DFT results

DFT (r2SCAN) gives YbRh$_2$ (#227) an absorptive part of the interband relative permittivity at 0.5 eV of 62, an absorptive part of the interband relative permittivity at 0.75 eV of 59, an absorptive part of the interband relative permittivity at 1 eV of 55, an absorptive part of the interband relative permittivity at 1.25 eV of 53, an absorptive part of the interband relative permittivity at 1.5 eV of 46 and an absorptive part of the interband relative permittivity at 2 eV of 21.
hybrid DFT (HSE06) gives Rb$_2$Sr$_2$UO$_6$ (#12) a theoretical direct gap E$_g$^dir of 4.23 eV, a theoretical E$_g$^SOC of 3.88 eV and a theoretical E$_g$^dir (with SOC) of 3.88 eV.
r²SCAN+rVV10 gives cubic SiC$_2$N$_4$(100) covered by hexagonal titanium(10$\bar{1}$0) a minimum distance across the interface d$_{min}$ of 1.95 Å.
r²SCAN shifted to the HSE06 gap predicts that ordered Rb$_{1.5}$Na$_{0.5}$ZnH$_4$ (#164) has an ordinary-ray index of refraction at a wavelength of 589 nm of 1.75 and a RI at 589 nm (along c) of 1.74.
r²SCAN+U predicts that CuScGaO$_4$ (#160) has a heat of formation of -2.32 eV atom⁻¹.
DD-RSH-CAM gives Te vacancy in SrCaTeSe (R3m) (remark: further charges may be stable) a (+2/+1) defect level above the top of the valence band of 1.53 eV, a (+2/+1) defect level below the bottom of the conduction band of 1.38 eV, a (+1/0) defect level above the top of the valence band of 2.37 eV and a (+1/0) defect level below the bottom of the conduction band of 0.54 eV.
r²SCAN+U+rVV10 predicts that Tl4CrBr6 (P4/mnc) has a ΔE$_{hull}$ of 0.0 meV atom⁻¹, a crystallographic density D$_x$ of 6.67 g/cm3 and a formation energy per atom including spin-orbit coupling of -0.899 eV atom⁻¹.
hybrid DFT (HSE06) predicts that ScIr$_2$In (#123) has a density of states within about 0.4 eV of the Fermi energy of 0.151 states/eV per atom.